When AgAlSiO$_4$ in R3c is calculated with r2SCAN, the ab-plane hole mass is 34 m₀ and the effective hole mass along the crystallographic c axis is 3.3 m₀.
We ran r2SCAN+rVV10 on Tl$_3$Nd$_2$DySe$_6$ (thallium neodymium dysprosium selenide) in C2/m and found that its out-of-plane hole effective mass (⊥ ab) is 0.18 m₀, its m$_h$* along a is 0.40 m₀ and its hole effective mass along [010] is 0.40 m₀.
When MgHfSe$_3$ (magnesium hafnium selenide) in Cmc2$_1$ is calculated with r2SCAN+rVV10, the hole effective mass along [010] is 0.46 m₀, the effective hole mass along the crystallographic c axis is 0.86 m₀ and the m$_h$* along a is 1.6 m₀.
We ran r2SCAN+rVV10 on C19H17ClO in P21 and found that its m$_h$* along a is 17 m₀ and its hole effective mass along [010] is 23 m₀.
When LiSrSb (lithium strontium antimonide) in Pnma is calculated with r2SCAN+rVV10, the m$_h$* along a is 0.18 m₀, the effective hole mass along the crystallographic c axis is 0.55 m₀ and the hole effective mass along [010] is 0.80 m₀.
When C$_7$H$_5$MnNO$_5$ in P2$_1$/c is calculated with r2SCAN+rVV10, the hole effective mass along [010] is 7.9 m₀.
We ran r2SCAN on Fr$_3$PaF$_8$ (francium protactinium fluoride) in I4/mmm and found that its ab-plane hole mass is 18 m₀.
We ran r2SCAN+rVV10 on BaPbGeS$_4$ in P2$_1$/m and found that its hole effective mass along [010] is 0.97 m₀, its valence-band hole effective mass at an angle of 18° to the reciprocal axis c* is 1.8 m₀ and its effective hole mass along a direction 18° from the a axis is 5.6 m₀.